Calculated properties

Calculations on LaCr$_2$B$_6$ (lanthanum chromium boride) [Immm, No. 71] with r2SCAN yield an elastic constant (C44) of 216 GPa, an elastic constant (C55) of 203 GPa and an elastic constant (C66) of 206 GPa. Calculations on Ce$_2$UPu$_3$N$_6$ (cerium uranium plutonium nitride) [C2/m, No. 12] with HSE06 yield a calculated band gap of 0.00 eV. With r²SCAN+rVV10, we obtain for Ti4NbTe8 [C2/m] a mean Bader basin volume (Ti) of 11.4 Å³, a mean Bader basin volume (Nb) of 16.6 Å³ and a mean Bader basin volume (Te) of 34.6 Å³. With r²SCAN with HSE06 band edges, we obtain for a Ga vacancy defect in chalcopyrite Ga$_2$AsP (in the growth that favours it most) (remark: further charges may be stable) a formation energy with Fermi level in mid gap of 2.43 eV. With r2SCAN, we obtain for the Ti-Pd-Zn compound Ti$_3$PdZn$_6$ [P2$_1$/m, No. 11] a states at the Fermi level per eV per atom of its element (Ti 3d) of 1.07, a states at the Fermi level per eV per atom of its element (Pd 4d) of 0.21 and a states at the Fermi level per eV per atom of its element (Zn 3d) of 0.014. Calculations on VGaF$_3$ (vanadium gallium fluoride) [Pm$\bar{3}$m, No. 221] (+1% biaxial strain in the (001) plane) with PBEsol+U yield a largest spin moment on one atom of 2.735 μB. Calculations on the Sr-Ca-Pd-Zn compound SrCaPd$_2$Zn [Imm2, No. 44] with PET-OMat-S (machine-learned potential) yield a bulk modulus of 51 GPa. With r²SCAN+rVV10, we obtain for Ga4Bi3As [I-42m] a magnetic moment of 0.00 μB/atom. With r2SCAN, we obtain for the Ta-Mo-Rh compound TaMoRh$_6$ [P$\bar{6}$m2, No. 187] a nearest neighbours (Rh–Rh) of 2.69 Å, a nearest neighbours (Mo–Rh) of 2.70 Å and a nearest neighbours (Ta–Rh) of 2.71 Å. With r²SCAN+rVV10, we obtain for Tl3PuSb2S6 [P-1] a nearest neighbours (Sb–S) of 2.53 Å, a nearest neighbours (Pu–S) of 2.78 Å and a nearest neighbours (Tl–S) of 3.09 Å. With r2SCAN, we obtain for BeSiN$_2$ [Pmc2$_1$, No. 26] a magnetic moment of 0.00 μB/atom. Calculations on H as an interstitial at the interface of In0.5Al0.5P on In0.5Ga0.5P(001) (1.55×10¹⁴ per cm²) with r2SCAN yield a segregation energy (from the interior of In0.5Ga0.5P) of 0.02 eV, a segregation energy (from the interior of In0.5Al0.5P) of -0.08 eV, a partition energy (inside In0.5Al0.5P less inside In0.5Ga0.5P) of 0.10 eV and a shift of the band offsets (In0.5Al0.5P less In0.5Ga0.5P) of -0.02 eV. With TASK, we obtain for MgHg3Se4 [I-42m] a calculated band gap of 1.04 eV. Calculations on K$_2$Ba$_2$SCl$_4$ [I4/mmm, No. 139] with r2SCAN yield a density of 3.06 g/cm³, an energy above competing phases of 175 meV/atom and a cohesive energy of 3.89 eV/atom. Calculations on Cs$_2$AgAuTiS$_4$ [C222, No. 21] with PBEsol yield a static dielectric constant of 9.8. Calculations on the La-Ni-Au compound La$_2$NiAu [Pmn2$_1$, No. 31] with r2SCAN yield an electrons per atom (filled shells, La 5d) of 2.3, a band centre from the Fermi level (filled shells, La 5d) of -1.96 eV, an electrons per atom (filled shells, La 4f) of 0.2, a band centre from the Fermi level (filled shells, La 4f) of -1.78 eV, an electrons per atom (filled shells, Ni 3d) of 8.9 and a band centre from the Fermi level (filled shells, Ni 3d) of -1.63 eV. Calculations on V2WMo2 [C2/m] with r2SCAN yield a unscreened plasma energy of free electrons of 5.79 eV, a least unscreened plasma energy over polarisations of 5.47 eV, a lowest plasmon of 11.03 eV, a plasmonic quality −ε1/ε2 at 633 nm of 0.05, a sunlight absorbed by an opaque piece of 34 % and a daylight through a 10 nm film of 16 %. Calculations on KPbPaS4 [Imma] with r²SCAN+rVV10 yield an electron density of states mass of 8.1 m_e, an effective density of conduction states at 300 K of 5.8e+20 per cm³, a distance to the next conduction band of 0.04 eV, a hole mass of 1.2 m_e, a hole density of states mass of 3.2 m_e and an effective density of valence states at 300 K of 1.4e+20 per cm³. Calculations on a NiPb gate on a-HfSiO$_4$ with r2SCAN (remark: a learned potential made the glass) yield a work function of the parted electrode of 3.915 eV and a unrelaxed work of separation of 0.148 J/m². With PBEsol, with the gap widened to HSE06's, we obtain for Mg$_3$SbN [Pm$\bar{3}$m, No. 221] (carriers: holes) an electronic permittivity with the gap widened to HSE06's of 11.3 and a static permittivity with the gap widened to HSE06's of 27.9. Calculations on a neutral O vacancy defect in Se$_2$O$_5$ [P2$_1$/c, No. 14] (site 4e at 0.21 0.15 0.04, O-rich) with r²SCAN+rVV10 yield a unrelaxed formation energy of 0.57 eV and a change of net moment of 0.0 μB. With HSE06, we obtain for a pair made of a Be dopant on a Ga site and a Ga vacancy defect in monoclinic Ga$_2$O$_3$ (remark: Be_Ga–v_Ga(0) can rearrange into a lower defect; Be_Ga–v_Ga can rearrange into a lower defect; v_Ga(+1) can rearrange into a lower defect; the host may rearrange around v_Ga(+1); v_Ga can rearrange into a lower defect) a binding energy (positive if they attract) (Be_Ga(-1) + v_Ga(+1) → Be_Ga–v_Ga(0)) of 0.22 eV. With r²SCAN+rVV10, we obtain for BaLaAgTe$_2$S [Cmcm, No. 63] a mean phonon frequency (Ag) of 81 cm-1, a mean phonon frequency (Ba) of 79 cm-1, a mean phonon frequency (La) of 106 cm-1, a mean phonon frequency (Te) of 98 cm-1 and a mean phonon frequency (S) of 201 cm-1. Calculations on BeZnSn$_2$As$_4$ (beryllium zinc tin arsenide) [I$\bar{4}$, No. 82] with r²SCAN + spin-orbit coupling (remark: The undoped crystal's own electrons and holes change the coefficient by 10 μV/K or more up to 10¹⁸ per cm³ at 900 K, and the second set's often at heavier doping and lower temperature too. Those values hang on the gap, and on giving electrons and holes the same relaxation time. r2SCAN usually makes a gap too narrow. HSE06 gives these bands a gap of 1.09 eV) yield a undoped Seebeck coefficient (a, 600 K) of -312 μV/K, a undoped Seebeck coefficient (a, 900 K) of -190 μV/K, a undoped Seebeck coefficient (c, 600 K) of -166 μV/K and a undoped Seebeck coefficient (c, 900 K) of -9 μV/K.